Calculations on ScNb31N32 [No. 221] with DFT (PBEsol) yield a unit cell volume (64 atoms) of 672.6 Å³.
With r2SCAN meta-GGA, we obtain for YP7 [No. 14] a unit cell volume (32 atoms) of 614.7 Å³.
With DFT (PBE), we obtain for WMoO6 [C2/m] a unit cell volume of 221.1 Å³ and a number of formula units Z of 2.
Calculations on Ti4Nb13 [I4/m] with DFT (PBEsol) yield a cell volume V of 585.8 Å³, a number of formula units Z of 2 and a volume per atom of 17.23 Å³.
Calculations on Cs15Mn2O3 [No. 174] with r2SCAN meta-GGA yield a cell volume V (Z = 1) of 2005 Å³.
With DFT (PBE), we obtain for ZrGeSi4N8 [P1] a unit-cell volume of 153.3 Å³ and a number of formula units Z of 1.
With SevenNet-l3i5 (machine-learned potential), we obtain for hexagonal lithium antimonide a volume of the unit cell of 159.8 Å³, a number of atoms in the cell of 8 and a volume per atom of 19.97 Å³.
Calculations on K4PdPtS4 [No. 8] with AM05 yield a cell volume of 497.3 Å³, a number of formula units Z of 2 and a volume per atom of 24.86 Å³.